Computed values

orthorhombic V3In [#65] by HSE12s (remark: doubtful: the cell is unstable against strain in DFT) → bulk modulus 155 GPa
MgCd2ZnO4 [Imma] by r²SCAN → nearest neighbours (Mg–O) 2.15 Å, nearest neighbours (Zn–O) 2.16 Å, nearest neighbours (Cd–O) 2.32 Å
Rb2Sc2Bi2S [I4/mmm] by optB88-vdW → volume 33.1 Å³/atom
monoclinic In2GaPAs2 [#6] by LDA (remark: doubtful: it includes the strain energy of another functional's geometry) → formation energy -0.22 eV/atom
wurtzite ZnO [P63mc], N on O's site next to a vacancy of Zn by HSE (remark: N_O–v_Zn can rearrange into a lower defect) → metastable transition level above valence band (+2/+1) 1.07 eV, metastable transition level below conduction band (+2/+1) 1.46 eV, metastable transition level above valence band (+1/0) 1.95 eV, metastable transition level below conduction band (+1/0) 0.58 eV, metastable transition level above valence band (0/-1) 2.10 eV, metastable transition level below conduction band (0/-1) 0.43 eV
orthorhombic ordered Au2In0.5Ga0.5Sn [#74] by r²SCAN → mean Bader charge (Au) -0.75 e, mean Bader charge (In) 0.78 e, mean Bader charge (Ga) 0.63 e, mean Bader charge (Sn) 0.79 e
tetragonal LaSc2Co [#123] by r²SCAN → field gradient Vzz (La) -19.1 ×10²¹ V/m², field gradient's asymmetry (La) 0.00, quadrupole coupling size (La) 95.2 MHz, highest NQR line (La) 20.4 MHz, field gradient Vzz (Sc) 0.35 ×10²¹ V/m², field gradient's asymmetry (Sc) 0.00
half-Heusler TiCoSb [#216] by r²SCAN → strongest infrared line 261 cm-1, strongest infrared line's intensity 2142 km/mol, total infrared intensity 2210 km/mol, highest polar longitudinal frequency 329 cm-1
Bi10O12(SeO4)3 [C2] by r²SCAN → electron Frohlich coupling 3.26, electron polaron binding 144 meV, electron polaron mass 2.0 m_e, mean longitudinal polar phonon 42 meV
KAg2MnBr6 [P1] by r2SCAN+U+rVV10 → formation energy -0.92 eV/atom
monoclinic ZrO2, calcium–yttrium defect pair (CaZr–YZr) by HSE (remark: the host may rearrange around Ca_Zr–Y_Zr(0); the host may rearrange around Ca_Zr(0)) → binding energy (positive if they attract) (between neutral defects) 0.82 eV
RbSmO2 [R-3m], at 300 K by r²SCAN → lattice thermal conductivity within one 100 nm grain (a) 6.1 W/(m K), lattice thermal conductivity within one 100 nm grain (b) 6.1 W/(m K), lattice thermal conductivity within one 100 nm grain (c) 2.5 W/(m K)
trigonal Ba3SnGe2O8 [#164] by r²SCAN → electron density of states mass 3.9 m_e, effective density of conduction states at 300 K 1.9e+20 per cm³, distance to the next conduction band 0.00 eV, hole mass 2.3 m_e, hole density of states mass 3.9 m_e, effective density of valence states at 300 K 1.9e+20 per cm³
orthorhombic Rb3LuP2 [#72] by r2SCAN+rVV10 → band centre from the valence band top (filled shells, P 3p) -1.06 eV
monoclinic BaSeO3 [#9] by r²SCAN → theoretical band gap 3.57 eV
cubic TaFe4Al [#216] by r²SCAN → states at the Fermi level 0.52 per eV per atom
tetragonal Sr2CuO2I2 [#139] by r2SCAN+rVV10 → theoretical band gap 0.54 eV
tetragonal VRhIn [#129] by PET-MAD-S 1.6 (machine-learned potential) → highest zone-centre vibration of the computed cell 322.6 cm⁻¹
monoclinic ScTl2BiS4 [#10], neutral hydrogen interstitial (H_i), 32 atoms per supercell, pure elements as reference by revTPSS (remark: doubtful: it includes the strain energy of another functional's geometry) → formation energy 1.63 eV
triclinic Ba3TeO6 [#2] by derived from HSE06, and from the study of self-trapping (r2SCAN, with the carrier's self-interaction removed), with any spin-orbit correction → theoretical band gap, with any spin-orbit shift, less the depth of the self-trapped electron's level 2.59 eV
monoclinic Sc2NaInSe4 [#10] by PET-MAD-S 1.6 (machine-learned potential) → lowest optical phonon at the zone centre (negative if imaginary) 62.12 cm⁻¹
zircon ScVO4, inner-shell 2p3/2 electrons of Sc atoms by HSE → binding energy from the valence band top 398.49 eV
triclinic Sr8Cr7TeO32(100) surface [#1], non-spin-polarized by r²SCAN → surface energy 0.38 J/m2
trigonal Zr4Si2CN [#164] by MS1 → formation energy -0.96 eV/atom
orthorhombic Y2S2Se [#71] by PET-OMAD-S (machine-learned potential) (remark: without LO-TO splitting) → highest zone-center phonon 302 cm-1
rhombohedral Y2RhZn16 [#160] by r²SCAN → plasma frequency 3.24 eV, rms Fermi velocity 3.81 ×10⁵ m/s, resistivity times mean free path 20.0 ×10⁻¹⁶ Ω m², lowest plasma frequency 2.98 eV, highest plasma frequency 3.71 eV, resistivity times mean free path along best axis 15.8 ×10⁻¹⁶ Ω m²
monoclinic SrV2O6 [#12], tungsten on the vanadium site (W_V), at the defect's most favorable μ limit by r2SCAN with HSE06 band edges (remark: further charges may be stable; The perfect crystal gains by a distortion that a defect or a carrier set off in another calculation, so it is probably unstable at 0 K, and these numbers are for the undistorted form) → formation energy with Fermi level at valence band top (charge +1) -2.57 eV
monoclinic Pd6Co [#12] by GGA-PBEsol → density of states within about 0.2 eV of the Fermi level 1.361 states/eV per atom, spin polarisation near the Fermi level -50.83 %, largest spin moment on one atom 2.189 μB
orthorhombic Ba3In2WO9 [#71] by r²SCAN → electron density of states mass 3.9 m_e, effective density of conduction states at 300 K 2e+20 per cm³, distance to the next conduction band 0.01 eV, hole mass 1.3 m_e, hole density of states mass 3.3 m_e, effective density of valence states at 300 K 1.5e+20 per cm³
monoclinic Ac2CdMnO6 [#12] by r2SCAN+U → hole mass (at 18° from c) 1.8 m_e, hole mass (at 18° from the normal to the bc plane) 2.0 m_e, hole mass (along b) 2.4 m_e
tetragonal Ba6SrBi3F8 [#123] by r2SCAN+rVV10 → volume 25.6 Å³/atom
half-Heusler HfCoBi, temperature: 600 K by r²SCAN → frequency below which heat is carried (50%) 79 cm-1, frequency below which heat is carried (90%) 128 cm-1